First-principles data

- Zn3BeS4 (I-42m): BSE on r2SCAN S K-edge linear dichroism 0.01 Mb, BSE core-exciton binding energy of the first S K-edge peak -0.5 eV